Simulation summary

Within HSE, tetragonal pentatungsten trisilicide is found to have a conventional cell volume (32 atoms) of 454.5 Å³. AlHSiSr (P3m1, trigonal) was studied in r²SCAN, where its unit cell volume equals 76.56 Å³ and its number of formula units Z equals 1.